First-principles data

Au$_2$Lu [#139] by r2SCAN meta-GGA -> E$_{hull}$ 0.0 meV per atom, E$_{coh}$ per atom 4.64 eV/atom, electronic density of states at the Fermi level N(E$_F$) 0.31 per eV per atom, bare Sommerfeld coefficient 2.19 mJ/(mol K²), ρ$_{calc}$ 15.91 g/cm³, formation energy with SOC -0.933 eV/atom
CaScZn$_4$ [#216] by r2SCAN meta-GGA -> E$_{hull}$ 62 meV per atom, E$_{coh}$ per atom 2.30 eV/atom, electronic density of states at the Fermi level N(E$_F$) 0.45 per eV per atom, bare Sommerfeld coefficient 6.30 mJ/(mol K²), ρ$_{calc}$ 5.37 g/cm³